Computed values

| crystal | symmetry | functional | result |
|---|---|---|---|
| Ti2InC MAX phase | - | hybrid DFT (HSE06) | volume of the conventional unit cell (8 atoms) 118.6 Å³ |
| barium metaniobate | Pbam | hybrid DFT (HSE06) | unit cell volume (18 atoms) 248.7 Å³ |